Computed values

We ran DFT (PBEsol) on hexagonal BeMoB (#194) and found that its magnetic moment per formula unit is 0.00 μB. We ran r2SCAN+rVV10 on Rb2Ac2USe6 (C2/m) and found that its magnetic moment per formula unit is 0.00 μB. When tetragonal Co$_4$LaBaP$_4$ (#123) is calculated with DFT (r2SCAN) (remark: the magnetic order is undecided), the magnetic moment per formula unit is 0.00 μB. We ran DFT (r2SCAN) on monoclinic In$_3$Cd$_5$Rb$_2$O$_{10}$ (#6) and found that its magnetic moment per formula unit is 0.00 μB.